Compound; Space group; System; Method; Longest distance from O to its first shell of neighbours [Å]; Mean transverse strain [%]
titanium dioxide(B); -; under uniaxial strain of +0.5% in the [001] direction; r2SCAN meta-GGA; 2.141; -0.160
BaAs2O6; #15; under uniaxial strain of -1.5% in the [001] direction; HSE06 hybrid DFT; 1.883; 0.439